First-principles data

monoclinic Nb6TeSe2 [C2/m, no. 12] was studied in r2SCAN+rVV10, where its Te-site Vzz equals 11.1 ×10²¹ V/m² and its (Vxx − Vyy)/Vzz at the Te site equals 0.35.
Within r2SCAN+rVV10, CdZn4Te4S [Imm2] is found to have a 11 component of the elastic stiffness tensor in Voigt notation of 92.2 GPa, a 12 component of the elastic stiffness tensor in Voigt notation of 26.2 GPa, a 13 component of the elastic stiffness tensor in Voigt notation of 44.7 GPa, a 22 component of the elastic stiffness tensor in Voigt notation of 91.6 GPa, a 23 component of the elastic stiffness tensor in Voigt notation of 44.0 GPa and a 33 component of the elastic stiffness tensor in Voigt notation of 74.0 GPa.
monoclinic Cr2BaNaF9 [P21/c, no. 14] was studied in r2SCAN+U, where its hull distance equals 0.0 meV/atom and its density equals 4.24 g/cm3.
tetragonal Ir4Cr3W [I4/mmm, no. 139] was studied in r2SCAN meta-GGA, where its magnitude of the spin contribution to the tungsten magnetic moment in the presence of SOC equals 0.22 Bohr magnetons.
tetragonal TiCeGe [I4/mmm, no. 139] was studied in r2SCAN meta-GGA, where its cerium 5d density of states at the Fermi energy per eV per cerium atom equals 0.29, its cerium 4f density of states at the Fermi energy per eV per cerium atom equals 0.67, its titanium 3d density of states at the Fermi energy per eV per titanium atom equals 0.27, its germanium 4s density of states at the Fermi energy per eV per germanium atom equals 0.003 and its germanium 4p density of states at the Fermi energy per eV per germanium atom equals 0.058.
Within revPBE, szomolnokite (FeSO4·H2O) [C2/c] is found to have a Fe spin magnetic moment ms of 3.38 Bohr magnetons.
KAg5F6 [C2/m] was studied in r2SCAN shifted to the HSE06 gap, where its RI at 589 nm (close to the ab-plane normal) equals 1.87, its refractive index at 589 nm for light polarized at 4° to a equals 1.88 and its refractive index along the b axis at 589 nm equals 1.90.
Within HSE06 hybrid DFT, monoclinic C4H18B10N2 [C2/c, no. 15] is found to have a theoretical lowest direct bandgap of 3.93 eV and a theoretical fundamental gap including spin–orbit effects of 3.92 eV.
Within r2SCAN+rVV10, monoclinic Ag2BaGeSe2S2 [C2, no. 5] is found to have a bulk modulus B of 44 GPa.
cubic PtW3 [Pm-3n, no. 223] was studied in MACE-MPA-0 (machine-learned potential), where its E_form equals -0.05 eV/atom.
Within OFR2, trigonal cesium hexafluororhenate(IV) [P-3m1, no. 164] (-0.75% biaxial strain in the (0001) plane) is found to have a net magnetic moment μ of 0.33 μB/atom.
Within r2SCAN meta-GGA, tetragonal AlBiSr2O6 [I4/m, no. 87] is found to have an average net Bader charge per Sr atom of 1.62 e, an average net Bader charge per Bi atom of 2.63 e, an average net Bader charge per Al atom of 2.60 e and an average net Bader charge per O atom of -1.41 e.
Within r2SCAN+rVV10, triclinic C18H15AlCl3P [P-1, no. 2] is found to have a hull distance of 146 meV/atom, an atomization energy per atom of 5.06 eV/atom and a density of 1.46 g/cm3.
Within r2SCAN meta-GGA, rhombohedral Ga4In3P6As [R3m, no. 160] is found to have a density of 4.572 g/cm3, an average distance from each atom to its closest neighbor of 2.412 angstrom, an a-axis length of 4.013 angstrom, a c-axis lattice parameter of 69.09 angstrom and a ⟨dNN⟩ (Ga site, 4-fold coordination) of 2.417 angstrom.
orthorhombic Au3Ca2Sr [Cmmm, no. 65] was studied in r2SCAN meta-GGA, where its theoretical band-gap energy equals 0.00 eV.
Within r2SCAN+rVV10, hexagonal Ni7B3 [P63mc, no. 186] is found to have a density of 8.31 g/cm3, an energy relative to competing phases of 19 meV/atom, an atomization energy per atom of 5.56 eV/atom and a total density of states (TDOS) at EF of 0.49 per eV per atom.
Within r2SCAN meta-GGA, Hf3Co2Rh [P4/mmm] is found to have a mean atomic volume of 16.4 Å^3/atom.
monoclinic Ga2Ni4Y2Sr [C2/m, no. 12] was studied in r2SCAN meta-GGA, where its E_form equals -0.47 eV/atom.
Within HSE06 hybrid DFT, orthorhombic MnBaS2 [Pnma, no. 62] is found to have a high-frequency dielectric constant of 5.07, a refractive index n of 2.25, a birefringence of 0.034, a sub-bandgap reflectance of 0.148 and an electronic polarisability of 13.7 Å³ per formula unit.
tetragonal SnSrBa2N [P4/mmm, no. 123] was studied in r2SCAN+rVV10, where its logarithmic volume derivative of the magnetic moment equals 0.17 and its bulk modulus −V(∂P/∂V) equals 40.3 GPa.
Within r2SCAN meta-GGA, orthorhombic Al3Ag2Y2 [Cmcm, no. 63] is found to have an average net Bader charge per Y atom of 1.61 e, an average net Bader charge per Ag atom of -1.32 e and an average net Bader charge per Al atom of -0.19 e.
Within r2SCAN meta-GGA, orthorhombic Ga3Au2Sr3 [Cmcm, no. 63] is found to have an imaginary part of the dielectric constant due to interband transitions at 3 eV of 3.8 and an imaginary part of the dielectric constant due to interband transitions at 5 eV of 4.9.
Within r2SCAN+rVV10 shifted to the HSE06 gap, KAuBrCl2 [C2/m] is found to have a refractive index at 12° from [001] at a wavelength of 589 nm of 2.30, a refractive index at 589 nm for light polarized at 12° to a of 2.00 and a refractive index along the b axis at 589 nm of 4.22.
orthorhombic YRbCs2Cl6 [Pmmn, no. 59] was studied in r2SCAN+rVV10, where its hole effective mass along [100] equals 1.7 m_0, its hole mass along the b-axis equals 15 m_0 and its mh* along c equals 15 m_0.